DFT results

CaIrSn$_2$ intermetallic (space group Cmcm, #63) was studied in r²SCAN, where its B$_0$ equals 85 GPa. Within r²SCAN+rVV10, InGa2N3 (space group Cmc21) is found to have a mean atomic volume of 12.6 Å³/atom. the copper zinc aluminum selenide CuZn$_2$AlSe$_4$ (space group I$\bar{4}$2m, #121) was studied in r²SCAN, where its ordinary refractive index equals 2.595 and its refractive index n$_c$ (E ∥ c) equals 2.590. Mg5Pd (space group P-62m) was studied in HSE03, where its mean atomic volume equals 19.7 Å³/atom. La8CoIn3 (space group P63mc) was studied in r²SCAN, where its In 5s electron count per atom (filled states) equals 1.2, its centre of gravity of the occupied In 5s states with respect to the Fermi energy equals -5.38 eV, its In 5p electron count per atom (filled states) equals 2.2 and its centre of gravity of the occupied In 5p states with respect to the Fermi energy equals -1.36 eV. tin sesquisulfide (space group C2/m, #12) was studied in r²SCAN, where its optical reflectivity at a wavelength of 589 nm equals 22.18 %, its n at 589 nm equals 2.628, its k at 589 nm equals 0.589, its n at 193 nm equals 1.635 and its k at 193 nm equals 2.160. A (11$\bar{2}$0) slab of ordered Cd$_{0.2}$Zn$_{0.8}$Se$_{0.4}$Te$_{0.6}$ (space group R3m, #160) (4.2 Å thick) was studied in r²SCAN, where its surface ionization potential equals 5.81 eV. Free carriers (electrons) in BaP$_4$Te$_2$ (space group Pnma, #62) was studied in HSE06 + SOC, where its Seebeck coefficient at 300 K and a carrier concentration of 1e+18 cm⁻³ equals -421 uV/K, its Seebeck coefficient at 300 K and a carrier concentration of 1e+19 cm⁻³ equals -230 uV/K, its Seebeck coefficient at 300 K and a carrier concentration of 1e+20 cm⁻³ equals -91 uV/K and its Seebeck coefficient at 300 K and a carrier concentration of 1e+21 cm⁻³ equals -46 uV/K. MgRh4ZnAl2 (space group P4/mmm) was studied in r²SCAN, where its Rh 4d electron count per atom (filled states) equals 8.6, its centre of gravity of the occupied Rh 4d states with respect to the Fermi energy equals -2.39 eV, its Zn 3d electron count per atom (filled states) equals 9.9, its centre of gravity of the occupied Zn 3d states with respect to the Fermi energy equals -6.96 eV, its Al 3p electron count per atom (filled states) equals 2.3 and its centre of gravity of the occupied Al 3p states with respect to the Fermi energy equals -3.58 eV. boron-nitrogen glass (60 at.% B and 40 at.% N, 2.316 g/cm3) was studied in r²SCAN+rVV10 (remark: a learned potential made the glass), where its elastic modulus equals 243.619 GPa, its average coordination number equals 3.570, its mean bond distance equals 1.566 Å and its E$_{form}$ equals -0.659 eV per atom. monoclinic USr₂Rb₃Te₆ (space group C2/m, #12) was studied in r²SCAN+rVV10, where its electron m* (∥ b) equals 2.3 m_0, its electron effective mass in a direction tilted 4 degrees from the a axis equals 5.8 m_0 and its m$_e$* at 4° from the ab-plane normal equals 12 m_0. BaFe(PO$_4$)(OH) (space group P2$_1$2$_1$2$_1$, #19) was studied in r²SCAN+U shifted to the HSE06 gap, where its RI (long-wavelength limit) equals 1.75, its high-frequency dielectric constant ε$_∞$ equals 3.07, its n at 589 nm equals 1.77, its optical birefringence (λ → ∞) equals 0.007, its birefringence value (Δn) at λ = 589 nm equals 0.008 and its Abbe's number equals 52. Within HSE, SrIr$_2$GeSi (space group I4mm, #107) is found to have a calculated bandgap energy of 0.00 eV. MnPt5Ge (space group P4/mmm) was studied in r²SCAN, where its 3d-projected local density of states at the Fermi level per eV per manganese atom equals 0.24, its 5d-projected local density of states at the Fermi level per eV per platinum atom equals 0.55, its 4s-projected local density of states at the Fermi level per eV per germanium atom equals 0.049 and its 4p-projected local density of states at the Fermi level per eV per germanium atom equals 0.23. ordered HgMnS$_{1.5}$Te$_{0.5}$ (space group Pm, #6) (with the lattice vectors of Pb$_2$Mn$_2$S$_3$Te) was studied in PBEsol+DMFT, where its maximum PM-phase persistent d-shell moment equals 4.763 μ_B and its max. d-shell μ$_{inst}$ equals 4.788 μ_B. O1-NiO2 (space group P-3m1) was studied in r²SCAN+U+rVV10, where its main component V$_{zz}$ of the EFG tensor at Ni equals -2.05 ×10²¹ V/m², its (V$_{xx}$ − V$_{yy}$)/V$_{zz}$ at the Ni site equals 0.00, its magnitude of the Ni quadrupole coupling constant equals 8.02 MHz, its highest pure quadrupole resonance frequency of nickel equals 4.01 MHz, its main component V$_{zz}$ of the EFG tensor at O equals -4.03 ×10²¹ V/m² and its (V$_{xx}$ − V$_{yy}$)/V$_{zz}$ at the O site equals 0.00. the yttrium magnesium germanide Y$_2$MgGe$_2$ (space group P4/mbm, #127) was studied in r²SCAN, where its energy of the highest-frequency phonon mode equals 32 meV. Within HSE06+D3, PbBi7O8Cl8 (space group P4mm) (no spin) is found to have a calculated bandgap energy of 1.29 eV. Within r²SCAN, Tl 4f in tetragonal thallium indium ditelluride (space group I4/mcm, #140) (reference: thallium, in space group 194) is found to have a binding energy relative to the valence band maximum of 118.02 eV, a core-level shift of 0.22 eV, an initial-state contribution to the core-level shift of -0.65 eV and a screening contribution to the core-level shift of 0.87 eV. Within r²SCAN with HSE06 band edges, a Mo self-interstitial in indium molybdenum oxide In$_2$MoO$_6$ (space group P4$_2$/mnm, #136) (under the most favorable growth conditions for the defect) (remark: further charges may be stable) is found to have a ΔE$_f$(q = +6) with the Fermi energy at the VBM of -12.19 eV and a ΔE$_f$(q = +5) with the Fermi energy at the VBM of -10.60 eV. the calcium scandium aluminum antimonide Ca$_3$ScAlSb$_4$ (space group Pbam, #55) was studied in r²SCAN, where its net magnetic moment μ equals 0.00 μB per atom. Zr$_5$Zn intermetallic (space group Cmmm, #65) was studied in r²SCAN, where its ΔH$_f$ equals -0.04 eV per atom. ordered InGa$_{0.5}$Al$_{0.5}$S$_3$ (space group C2/c, #15) was studied in r²SCAN, where its effective mass m$_n$* for electrons 20° away from [10$\bar{1}$] equals 0.40 m_0, its effective mass m$_n$* for electrons 20° away from [101] equals 0.46 m_0 and its electron m* (∥ b) equals 0.56 m_0. Within r²SCAN+rVV10 with HSE06 band edges, P incorporated on the S sublattice in zirconium disulfide (space group R$\bar{3}$m, #166) (6c position, (x, y, z) = (0, 0, 0.38), growth chemical potentials minimizing the defect's E$_{form}$) is found to have a ΔE$_f$(q = +1) with the Fermi energy at the VBM of 1.66 eV, a ΔE$_f$(q = 0) with the Fermi energy at the VBM of 2.03 eV and a ΔE$_f$(q = -1) with the Fermi energy at the VBM of 2.64 eV. Ti$_2$MnPt$_2$CoAl$_2$ (space group C222, #21) (P$\bar{4}$m2-ordered) was studied in PET-OMat-S (machine-learned potential), where its mean atomic volume equals 13.9 Å³/atom. Within r²SCAN, the calcium platinum boride CaPt$_5$B$_2$ (space group Immm, #71) is found to have a real permittivity ε′ at 633 nm of -1.8 and an Im(ε) at 633 nm of 29. the calcium palladium silicide Ca$_4$Pd$_3$Si (space group Pmm2, #25) was studied in r²SCAN, where its B$_0$ equals 48 GPa. Within r²SCAN, LaTiOSe$_2$ (space group C2/m, #12) is found to have a C$_{11}$ of 165 GPa, a C$_{12}$ of 66.3 GPa, a C$_{13}$ of 51.4 GPa, a C$_{22}$ of 155 GPa, a C$_{23}$ of 72.1 GPa and a C$_{33}$ of 145 GPa. Within r²SCAN, Ca2Al2O5 (space group Ima2) is found to have a B$_0$ of 155 GPa. Within r²SCAN+rVV10, the cobalt niobium selenide CoNb$_3$Se$_8$ (space group P$\bar{6}$m2, #187) is found to have a ΔH$_f$ of -0.78 eV per atom. Within r²SCAN+rVV10, monoclinic C₄H₅DyN₂O₇S (space group No. 14) is found to have a ratio of bulk modulus to shear modulus of 2.05, a longitudinal sound velocity of 4.72 km/s, a transverse sound velocity of 2.56 km/s, an average sound velocity of 2.86 km/s, a Debye temperature (Θ$_D$) of 394 K and a κ$_{ph}$,min of 1.2 W/(m·K). Within r²SCAN+rVV10 with HSE06 band edges, Ba on Y's site in Ba2YAlSe5 (space group P-1) (in the growth that favours it most) is found to have a ΔE$_f$(q = +1) with the Fermi energy at the VBM of 0.91 eV, a ΔE$_f$(q = 0) with the Fermi energy at the VBM of 1.29 eV and a ΔE$_f$(q = -1) with the Fermi energy at the VBM of 1.96 eV.